MgCrIr4Ga2 in P4/mmm
functional: r2SCAN
cell volume (8 atoms): 110.9 Å³
volume per atom: 13.86 Å³

SrCa5Ga4As8 in C2
functional: HISS
volume of the conventional unit cell: 891.8 Å³
number of formula units Z: 2
volume per atom: 24.77 Å³

NiCdSb4 in P21/c
functional: PBE
conventional cell volume (12 atoms): 298.2 Å³

RbK3Ga4H4 in Pm
functional: r2SCAN
unit-cell volume: 267.8 Å³
number of formula units Z: 1

Rb4Ba5W7O28 in P-4
functional: r2SCAN
unit cell volume (Z = 1): 805.2 Å³
volume per atom: 18.30 Å³

Sr2AgAuCo2Si4 in C222
functional: r2SCAN
cell volume V (Z = 2): 364.6 Å³
volume per atom: 18.23 Å³

Y2CoIr2Au in C2/m
functional: HSE06
conventional cell volume: 217.0 Å³
number of atoms in the cell: 12

Pd10ZnHg in C2/m
functional: MACE-MPA-0 (machine-learned potential)
unit-cell volume (24 atoms): 378.3 Å³

MgZnSSe in Pm
functional: PET-MAD-S 1.6+D3(BJ) (machine-learned potential)
cell volume V: 178.6 Å³
number of atoms in the cell: 8
volume per atom: 22.33 Å³

GeO2 in C2/c
functional: r2SCAN+rVV10
conventional cell volume: 620.7 Å³
number of atoms in the cell: 48

Co3PdSi4 in R3
functional: LDA
volume of the conventional unit cell (hexagonal axes, 24 atoms): 266.3 Å³

Pb2SnF6 in Pm
functional: r2SCAN
volume of the conventional unit cell (9 atoms): 154.5 Å³

TaF in P-1
functional: r2SCAN
conventional cell volume (Z = 38): 1293 Å³

Ca2La2InSnGe4 in P2/m
functional: r2SCAN
cell volume V: 254.8 Å³
number of atoms in the cell: 10

Ti8MnCu3 in P4/mmm
functional: r2SCAN
unit cell volume: 185.6 Å³
number of formula units Z: 1

YGaCl6 in Fm-3m
functional: PBEsol
unit cell volume: 972.7 Å³
number of formula units Z: 4